indium gallium oxide (In7GaO12) (C2/c), holes by r²SCAN + SOC (remark: The holes are so heavy that they may hop rather than move in bands, which the calculation assumes) → thermoelectric power (TEP) at 600 K with doping of 1e+18 per cubic centimetre 846 uV/K, thermoelectric power (TEP) at 600 K with doping of 1e+19 per cubic centimetre 648 uV/K, thermoelectric power (TEP) at 600 K with doping of 1e+20 per cubic centimetre 450 uV/K, thermoelectric power (TEP) at 600 K with doping of 1e+21 per cubic centimetre 253 uV/K
delafossite AgScO2, electrons in the conduction band by r²SCAN + SOC → thermoelectric power (TEP) at 600 K with doping of 1e+18 per cubic centimetre -556 uV/K, thermoelectric power (TEP) at 600 K with doping of 1e+19 per cubic centimetre -359 uV/K, thermoelectric power (TEP) at 600 K with doping of 1e+20 per cubic centimetre -175 uV/K, thermoelectric power (TEP) at 600 K with doping of 1e+21 per cubic centimetre -66 uV/K
BaAu2 intermetallic (P6/mmm), holes by r²SCAN + SOC (remark: The undoped crystal's own electrons and holes change the coefficient by 10 μV/K or more up to 10²¹ per cm³ at 300 K, up to 10²¹ at 600 K and up to 10²¹ at 900 K, and the second set's often at heavier doping and lower temperature too. Those values, of which some even have their sign reversed, hang on the overlap, and on giving electrons and holes the same relaxation time. r2SCAN can close a real gap. HSE06 gives these bands no gap) → thermoelectric power (TEP) at 600 K with doping of 1e+18 per cubic centimetre -13 uV/K, thermoelectric power (TEP) at 600 K with doping of 1e+19 per cubic centimetre -13 uV/K, thermoelectric power (TEP) at 600 K with doping of 1e+20 per cubic centimetre -13 uV/K, thermoelectric power (TEP) at 600 K with doping of 1e+21 per cubic centimetre -12 uV/K
calcium scandium tantalum oxide (Ca2ScTaO6) (P21/c), electrons in the conduction band by HSE06 + SOC → thermoelectric power (TEP) at 600 K with doping of 1e+18 per cubic centimetre -641 uV/K, thermoelectric power (TEP) at 600 K with doping of 1e+19 per cubic centimetre -445 uV/K, thermoelectric power (TEP) at 600 K with doping of 1e+20 per cubic centimetre -266 uV/K, thermoelectric power (TEP) at 600 K with doping of 1e+21 per cubic centimetre -137 uV/K
HfZrTiNi3PdAs4 (Pm), holes by HSE06 + SOC → thermoelectric power (TEP) at 600 K with doping of 1e+18 per cubic centimetre -9 uV/K, thermoelectric power (TEP) at 600 K with doping of 1e+19 per cubic centimetre -8 uV/K, thermoelectric power (TEP) at 600 K with doping of 1e+20 per cubic centimetre 3 uV/K, thermoelectric power (TEP) at 600 K with doping of 1e+21 per cubic centimetre 38 uV/K
magnesium tin antimonide (MgSnSb2) (I-42d), electrons in the conduction band by r²SCAN + SOC (remark: The undoped crystal's own electrons and holes change the coefficient by 10 μV/K or more up to 10¹⁸ per cm³ at 900 K, and the second set's often at heavier doping and lower temperature too. Those values hang on the gap, and on giving electrons and holes the same relaxation time. r2SCAN usually makes a gap too narrow. HSE06 gives these bands a gap of 0.85 eV) → thermoelectric power (TEP) at 600 K with doping of 1e+18 per cubic centimetre -510 uV/K, thermoelectric power (TEP) at 600 K with doping of 1e+19 per cubic centimetre -332 uV/K, thermoelectric power (TEP) at 600 K with doping of 1e+20 per cubic centimetre -192 uV/K, thermoelectric power (TEP) at 600 K with doping of 1e+21 per cubic centimetre -82 uV/K
ZnAl2Se2S2 (C2), electrons in the conduction band by HSE06 + SOC → thermoelectric power (TEP) at 600 K with doping of 1e+18 per cubic centimetre -443 uV/K, thermoelectric power (TEP) at 600 K with doping of 1e+19 per cubic centimetre -253 uV/K, thermoelectric power (TEP) at 600 K with doping of 1e+20 per cubic centimetre -121 uV/K
La2TeS2 (P-3m1), holes by HSE06 + SOC → thermoelectric power (TEP) at 600 K with doping of 1e+18 per cubic centimetre 618 uV/K, thermoelectric power (TEP) at 600 K with doping of 1e+19 per cubic centimetre 422 uV/K, thermoelectric power (TEP) at 600 K with doping of 1e+20 per cubic centimetre 245 uV/K, thermoelectric power (TEP) at 600 K with doping of 1e+21 per cubic centimetre 107 uV/K
barium sulfide (BaS3) (P21212), holes by r²SCAN + SOC (remark: The undoped crystal's own electrons and holes change the coefficient by 10 μV/K or more up to 10¹⁸ per cm³ at 900 K, and the second set's often at heavier doping and lower temperature too. Those values hang on the gap, and on giving electrons and holes the same relaxation time. r2SCAN usually makes a gap too narrow. HSE06 gives these bands a gap of 1.98 eV) → thermoelectric power (TEP) at 600 K with doping of 1e+18 per cubic centimetre 740 uV/K, thermoelectric power (TEP) at 600 K with doping of 1e+19 per cubic centimetre 542 uV/K, thermoelectric power (TEP) at 600 K with doping of 1e+20 per cubic centimetre 344 uV/K, thermoelectric power (TEP) at 600 K with doping of 1e+21 per cubic centimetre 151 uV/K
Ge2Ta2O7 (Cmc21), electrons by r²SCAN + SOC → thermoelectric power (TEP) at 600 K with doping of 1e+18 per cubic centimetre -599 uV/K, thermoelectric power (TEP) at 600 K with doping of 1e+19 per cubic centimetre -401 uV/K, thermoelectric power (TEP) at 600 K with doping of 1e+20 per cubic centimetre -210 uV/K, thermoelectric power (TEP) at 600 K with doping of 1e+21 per cubic centimetre -75 uV/K
hafnium selenide (HfSe2) (R-3m), electrons in the conduction band by r²SCAN + SOC (remark: The undoped crystal's own electrons and holes change the coefficient by 10 μV/K or more up to 10¹⁸ per cm³ at 600 K and up to 10¹⁹ at 900 K, and the second set's often at heavier doping and lower temperature too. Those values hang on the gap, and on giving electrons and holes the same relaxation time. r2SCAN usually makes a gap too narrow. HSE06 gives these bands a gap of 0.83 eV) → thermoelectric power (TEP) at 600 K with doping of 1e+18 per cubic centimetre -469 uV/K, thermoelectric power (TEP) at 600 K with doping of 1e+19 per cubic centimetre -430 uV/K, thermoelectric power (TEP) at 600 K with doping of 1e+20 per cubic centimetre -240 uV/K, thermoelectric power (TEP) at 600 K with doping of 1e+21 per cubic centimetre -88 uV/K
zinc indium tin oxide (ZnIn2SnO6) (R3), holes by r²SCAN + SOC → thermoelectric power (TEP) at 600 K with doping of 1e+18 per cubic centimetre 854 uV/K, thermoelectric power (TEP) at 600 K with doping of 1e+19 per cubic centimetre 656 uV/K, thermoelectric power (TEP) at 600 K with doping of 1e+20 per cubic centimetre 458 uV/K, thermoelectric power (TEP) at 600 K with doping of 1e+21 per cubic centimetre 263 uV/K